Simulation summary

r2SCAN gives Sr2Rh2Cd (Immm) an average volume of strontium atoms by Bader partitioning of 19.6 Å³, an average volume of rhodium atoms by Bader partitioning of 27.9 Å³ and an average volume of cadmium atoms by Bader partitioning of 25.2 Å³.

r2SCAN predicts that VRh4Pt4 (I4/mmm) has an average volume of vanadium atoms by Bader partitioning of 8.6 Å³, an average volume of rhodium atoms by Bader partitioning of 13.8 Å³ and an average volume of platinum atoms by Bader partitioning of 16.1 Å³.